First-principles data

1. FeCo6Ni [Amm2]: r²SCAN normalized volume derivative of the magnetic moment, (V/M)(dM/dV) 0.59, modulus of hydrostatic compression 198 GPa
2. CaLa₃Bi₂ [P4̄m2, #115]: r2SCAN+rVV10 normalized volume derivative of the magnetic moment, (V/M)(dM/dV) 0.64, modulus of hydrostatic compression 47.6 GPa
3. V₂Ni₉As [P4/mmm, #123]: r²SCAN normalized volume derivative of the magnetic moment, (V/M)(dM/dV) 3.21, modulus of hydrostatic compression 217 GPa
4. Ba₂CoIr [R3m, #160]: r2SCAN+rVV10 normalized volume derivative of the magnetic moment, (V/M)(dM/dV) 0.48, modulus of hydrostatic compression 20.1 GPa